Calculated properties

YNiGa2 in Cmcm
functional: PBEsol+DMFT
electronic heat capacity coefficient γ: 3.620 mJ/(mol K²)

Cu2NiMn3O8 in R-3m
functional: r²SCAN+U
vibrational entropy (50 K): 11 J/(mol K)
vibrational entropy (100 K): 52 J/(mol K)
vibrational entropy (200 K): 157 J/(mol K)
vibrational entropy (298 K): 252 J/(mol K)
vibrational entropy (600 K): 465 J/(mol K)
vibrational entropy (1000 K): 636 J/(mol K)

Y2MgRu2 in C2/c
functional: r²SCAN
energy above hull: 54 meV/atom
cohesive energy: 4.74 eV/atom
states at Fermi level: 0.66 per eV per atom
unenhanced Sommerfeld coefficient: 7.80 mJ/(mol K²)
density: 6.31 g/cm³

FeNi2Pd8 in C2/m
functional: r²SCAN
energy above hull: 33 meV/atom
cohesive energy: 4.31 eV/atom
states at Fermi level: 0.75 per eV per atom
unenhanced Sommerfeld coefficient: 19.4 mJ/(mol K²)
density: 10.97 g/cm³

Cu3SF in P31c
functional: PET-MAD, harmonic, on a structure that the potential relaxed and DFT didn't
ratio of the lowest phonon gap's upper edge to its lower (1 if there is no gap) by a learned potential: 1.31
zero-point energy by a learned potential: 34.3 meV per atom
vibrational entropy at 298 K by a learned potential: 175.0 J/(mol K)

hexagonal close-packed Ti
functional: PBEsol+DMFT
electronic heat capacity coefficient γ: 2.683 mJ/(mol K²)
observed: Sommerfeld coefficient = 3.35 mJ/(mol K²) (normal state, low-temperature heat capacity)

Ce4Sn3Si in Pm
functional: r²SCAN
cohesive energy: 4.54 eV/atom
states at Fermi level: 0.36 per eV per atom
unenhanced Sommerfeld coefficient: 6.80 mJ/(mol K²)
density: 6.65 g/cm³

NbTiS2Se2 in C2/m
functional: PBEsol+DMFT
remark: doubtful: differences from other cells or methods may come from unequal k-meshes, smearings or other settings
electronic heat capacity coefficient γ: 7.176 mJ/(mol K²)